Formula & Space group & Method & Remark & Result \\
\hline
As$_{2}$LaNi$_{2}$ & P$\bar{3}$m1, trigonal & r2SCAN+SOC & - & unit cell volume 94.52 Å³; number of atoms in the cell 5 \\
BiLa$_{3}$Ru & R3m, rhombohedral & r2SCAN meta-GGA & - & unit cell volume (hexagonal axes) 487.3 Å³; number of formula units Z 3 \\
ordered Ga$_{0.25}$Al$_{0.75}$As & P2/m, monoclinic & r2SCAN+rVV10 & - & unit cell volume 145.8 Å³; number of atoms in the cell 8 \\
AcMnO$_{6}$Te & P$\bar{3}$1m, trigonal & BEEF-vdW & not the ground state & unit cell volume (Z = 2) 268.8 Å³ \\
Al$_{2}$AsGa$_{2}$Sb$_{3}$ & C2, monoclinic & PET-OMat-S (machine-learned potential) & - & unit cell volume 909.5 Å³; number of formula units Z 4; volume per atom 28.42 Å³ \\
CoGe$_{2}$La$_{2}$Ru & P$\bar{4}$m2, tetragonal & r2SCAN meta-GGA & - & unit cell volume (Z = 1) 127.9 Å³; volume per atom 21.32 Å³ \\
LaS$_{6}$Sr$_{2}$U & P2$_{1}$/c, monoclinic & r2SCAN+rVV10 & - & unit cell volume (Z = 2) 538.0 Å³ \\
AlBNSb & Pmm2, orthorhombic & rev-vdW-DF2 & - & unit cell volume 130.9 Å³; number of formula units Z 2 \\
Hg$_{2}$O$_{4}$W & P2$_{1}$/c, monoclinic & HSE06 hybrid DFT & - & unit cell volume 555.0 Å³; number of formula units Z 4 \\
Co$_{5}$Cu & C2/m, monoclinic & DFT (PBEsol) & - & unit cell volume (Z = 2) 126.2 Å³ \\
BeLiO$_{4}$P & Pna2$_{1}$, orthorhombic & r2SCAN+rVV10 & - & unit cell volume 274.7 Å³; number of formula units Z 4 \\
Ba2Ge5Si & Amm2 & r2SCAN+rVV10 & - & unit cell volume 402.2 Å³; number of atoms in the cell 16 \\
NaCl-type AmP & - & DFT (PBEsol) & - & unit cell volume 178.6 Å³; number of atoms in the cell 8 \\
Bi2GaAlO8 & Immm & DFT (PBEsol) & - & unit cell volume 277.6 Å³; number of formula units Z 2 \\
Cs$_{2}$HgSe & Fm$\bar{3}$m, cubic & r2SCAN meta-GGA & - & unit cell volume 644.6 Å³; number of atoms in the cell 16 \\
AuPt$_{4}$Sn & P2$_{1}$/m, monoclinic & SevenNet-l3i5 (machine-learned potential) & - & unit cell volume (Z = 2) 202.1 Å³ \\
Cu$_{2}$O$_{5}$Sc$_{2}$Se$_{2}$Sr$_{3}$ & I4/mmm, tetragonal & r2SCAN meta-GGA & - & unit cell volume 448.4 Å³; number of atoms in the cell 28 \\
ScAlCO & P63mc & DFT (PBEsol) & - & unit cell volume (Z = 2) 92.15 Å³; volume per atom 11.52 Å³ \\
B1 MgSe & - & r2SCANh & - & unit cell volume (8 atoms) 163.4 Å³; volume per atom 20.42 Å³ \\
CaCdSe$_{8}$Y$_{4}$ & F$\bar{4}$3m, cubic & MACE-MPA-0+D3(BJ) (machine-learned potential) & - & unit cell volume (56 atoms) 1646 Å³; volume per atom 29.39 Å³ \\
I$_{7}$LaMg$_{2}$ & C2/m, monoclinic & HSE06+D3 & - & unit cell volume 1378 Å³; number of formula units Z 4; volume per atom 34.45 Å³ \\
Ge$_{5}$Sn & Imm2, orthorhombic & GFN1-xTB (tight binding) & - & unit cell volume (12 atoms) 304.8 Å³ \\
AsK$_{2}$Pb$_{2}$Sb & P3m1, trigonal & HSE06 hybrid DFT & - & unit cell volume 216.7 Å³; number of formula units Z 1; volume per atom 36.11 Å³ \\
MgRu$_{2}$V & P4/mmm, tetragonal & PET-MAD-S 1.6 (machine-learned potential) & - & unit cell volume 56.32 Å³; number of atoms in the cell 4 \\
Cu3AgZn2Si2Te8 & C2 & SevenNet-l3i5 (machine-learned potential) & - & unit cell volume (Z = 2) 895.6 Å³; volume per atom 27.99 Å³ \\
Mg5TaO3N3 & P31m & r2SCAN+rVV10 & - & unit cell volume (Z = 1) 150.5 Å³ \\
BeN$_{2}$Pb & I$\bar{4}$2d, tetragonal & MACE-MPA-0 (machine-learned potential) & - & unit cell volume (Z = 4) 192.1 Å³ \\
kawazulite (Bi$_{2}$SeTe$_{2}$) & - & HSE06+D3(BJ) & - & unit cell volume (hexagonal axes) 458.4 Å³; number of formula units Z 3 \\
VRh2Sn & I4/mmm & DFT (PBEsol) & - & unit cell volume 118.4 Å³; number of formula units Z 2 \\
FeGeW & F$\bar{4}$3m, cubic & r2SCAN meta-GGA & - & unit cell volume 174.6 Å³; number of formula units Z 4 \\
CdGeRb$_{2}$Te$_{4}$ & I$\bar{4}$2m, tetragonal & BEEF-vdW & - & unit cell volume (Z = 2) 614.8 Å³ \\
V2S & P4/nmm & HSE06+D3(BJ) & - & unit cell volume (6 atoms) 75.83 Å³ \\